ZrCuGe (P63/mmc) | r2SCAN meta-GGA | conventional cell volume: 97.98 Å³ | number of formula units Z: 2 | volume per atom: 16.33 Å³
Sc2AgAsSe2 (I-4m2, #119) | DFT-LDA | conventional cell volume (12 atoms): 312.5 Å³ | volume per atom: 26.04 Å³
alpha-quartz GeO2 (P3_121, #152) | HSE06 hybrid DFT | conventional cell volume (Z = 3): 126.7 Å³
Ce6Si4S17 (P-1, #2) | r²SCAN+rVV10 | conventional cell volume (Z = 2): 1263 Å³ | volume per atom: 23.39 Å³
ZnSn2S2Se (Imm2, #44) | PET-OMat-S (machine-learned potential) | conventional cell volume (Z = 2): 340.7 Å³
Zn2HfY (P4/mmm, #123) | r2SCAN meta-GGA | conventional cell volume (Z = 1): 79.56 Å³
CrNbC2 (P-6m2) | DFT (PBE) | conventional cell volume: 39.93 Å³ | number of atoms in the cell: 4
WSTe (P-3m1, #164) | r²SCAN+rVV10 | conventional cell volume: 130.5 Å³ | number of atoms in the cell: 6